1. SnPbSb2O4ICl (Amm2), 1 + 1 superlattice: r²SCAN (remark: doubtful: the result may have an error that comes from the set-up or the analysis) effective mass of electrons 0.43 m₀
2. C10H28Cl4N4O4 (P-1): r2SCAN+rVV10 effective mass of electrons 1.90 m₀
3. LuAg2ScO4 (P-3m1): r²SCAN effective mass of electrons 0.58 m₀
4. C6H9N3S2 (P21), +1.5% biaxial strain parallel to (001): rVV10 effective mass of electrons 2.00 m₀
5. Sc8Te7Se5 (Pm): r²SCAN (remark: doubtful: the gap is so narrow that the bands may be inverted) effective mass of electrons 0.55 m₀
6. Ba2(O2)F2 (C2/m): r²SCAN effective mass of electrons 1.30 m₀
7. rubidium dysprosium double sulfate (Pnna): r²SCAN effective mass of electrons 3.00 m₀
8. Na3Th2PuN6 (C2/m): r²SCAN effective mass of electrons 2.50 m₀
9. Er2CuB4O10 (P21/c): r²SCAN effective mass of electrons 17.00 m₀
10. YAP (yttrium monoaluminate): r²SCAN effective mass of electrons 2.00 m₀
11. potassium hexabromostannate(IV) (P21/c): r2SCAN+rVV10 effective mass of electrons 0.66 m₀
12. CsRbThBaS4 (P2/m): r²SCAN effective mass of electrons 0.67 m₀
13. Ra2YNbO6 (Fm-3m): r²SCAN effective mass of electrons 0.76 m₀
14. Ba4Ge2SeS7 (P1): GAM (remark: doubtful) effective mass of electrons 0.59 m₀
15. In2AlN3 (P3m1), +0.5% uniaxial strain along [0001]: GGA-PBEsol effective mass of electrons 0.07 m₀
16. manganese(II) metaphosphate (C2/c): r2SCAN+U effective mass of electrons 0.51 m₀